Calculations on SnGe3 (space group Imm2) with rev-vdW-DF2 yield a cell volume (16 atoms) of 421.6 Å³ and a volume per atom of 26.35 Å³. With DFT (r2SCAN), we obtain for NbW3C3N (space group Pmm2) a cell volume of 84.24 Å³ and a number of formula units Z of 1. Calculations on Ruddlesden-Popper Ba2ZrO4 with DFT (PBEsol) yield a cell volume (14 atoms) of 231.9 Å³. With PET-MAD-S 1.6+D3(BJ) (machine-learned potential), we obtain for HfZrS4 (space group P2/m) a cell volume of 272.9 Å³ and a number of atoms in the cell of 12.